## CaMg$_{14}$NiO$_{16}$ (Pmmm), at 600 K
r2SCAN+U results
grain-interior phonon thermal conductivity parallel to a at 100 nm grain size: 7.0 W/(m K)
intragranular κ$_{lat}$ along the b axis (grain size 100 nm): 6.6 W/(m K)
c-axis κ$_{ph}$ within one 100 nm crystallite: 6.7 W/(m K)

## AgAlP$_2$S$_6$ (C2), at 300 K
r2SCAN+rVV10 results
grain-interior phonon thermal conductivity parallel to a at 100 nm grain size: 1.4 W/(m K)
intragranular κ$_{lat}$ along the b axis (grain size 100 nm): 1.3 W/(m K)
c-axis κ$_{ph}$ within one 100 nm crystallite: 0.43 W/(m K)

## Y$_4$N$_2$Se$_2$S (C2/m), at 300 K
r2SCAN results
grain-interior phonon thermal conductivity parallel to a at 100 nm grain size: 3.5 W/(m K)
intragranular κ$_{lat}$ along the b axis (grain size 100 nm): 6.0 W/(m K)
c-axis κ$_{ph}$ within one 100 nm crystallite: 3.1 W/(m K)

## Ca3Al2N4 (C2/c), at 600 K
r2SCAN results
grain-interior phonon thermal conductivity parallel to a at 100 nm grain size: 2.5 W/(m K)
intragranular κ$_{lat}$ along the b axis (grain size 100 nm): 2.8 W/(m K)
c-axis κ$_{ph}$ within one 100 nm crystallite: 2.8 W/(m K)

## Ag$_2$GeTeO$_6$ (P$\bar{3}$1c), at 600 K
r2SCAN results
grain-interior phonon thermal conductivity parallel to a at 100 nm grain size: 1.6 W/(m K)
intragranular κ$_{lat}$ along the b axis (grain size 100 nm): 1.6 W/(m K)
c-axis κ$_{ph}$ within one 100 nm crystallite: 0.64 W/(m K)

## CaBi(BO3)2 (R-3), at 300 K
r2SCAN results
grain-interior phonon thermal conductivity parallel to a at 100 nm grain size: 3.1 W/(m K)
intragranular κ$_{lat}$ along the b axis (grain size 100 nm): 3.1 W/(m K)
c-axis κ$_{ph}$ within one 100 nm crystallite: 2.2 W/(m K)

## Cr$_3$(PO$_4$)$_2$ (P2$_1$/c), at 300 K
r2SCAN+U results
grain-interior phonon thermal conductivity parallel to a at 100 nm grain size: 4.1 W/(m K)
intragranular κ$_{lat}$ along the b axis (grain size 100 nm): 3.8 W/(m K)
c-axis κ$_{ph}$ within one 100 nm crystallite: 4.8 W/(m K)

## CsRbSnTeS$_2$ (C2/m), at 300 K
r2SCAN+rVV10 results
grain-interior phonon thermal conductivity parallel to a at 100 nm grain size: 0.41 W/(m K)
intragranular κ$_{lat}$ along the b axis (grain size 100 nm): 0.59 W/(m K)
c-axis κ$_{ph}$ within one 100 nm crystallite: 0.37 W/(m K)

## Ca$_5$Bi$_3$F (I4/mcm), at 600 K
r2SCAN+rVV10 results
grain-interior phonon thermal conductivity parallel to a at 100 nm grain size: 0.51 W/(m K)
intragranular κ$_{lat}$ along the b axis (grain size 100 nm): 0.51 W/(m K)
c-axis κ$_{ph}$ within one 100 nm crystallite: 0.55 W/(m K)

## 6H-Ba$_3$Cr$_2$WO$_9$ (P6$_3$/mmc), at 300 K
r2SCAN+U results
grain-interior phonon thermal conductivity parallel to a at 100 nm grain size: 3.9 W/(m K)
intragranular κ$_{lat}$ along the b axis (grain size 100 nm): 3.9 W/(m K)
c-axis κ$_{ph}$ within one 100 nm crystallite: 4.2 W/(m K)

## NiTaO4 (I41md), at 300 K
r2SCAN+U results
grain-interior phonon thermal conductivity parallel to a at 100 nm grain size: 4.8 W/(m K)
intragranular κ$_{lat}$ along the b axis (grain size 100 nm): 4.8 W/(m K)
c-axis κ$_{ph}$ within one 100 nm crystallite: 6.1 W/(m K)

## YNb$_3$S$_6$ (P6$_3$/mcm), at 300 K
r2SCAN results
grain-interior phonon thermal conductivity parallel to a at 100 nm grain size: 8.0 W/(m K)
intragranular κ$_{lat}$ along the b axis (grain size 100 nm): 8.0 W/(m K)
c-axis κ$_{ph}$ within one 100 nm crystallite: 3.3 W/(m K)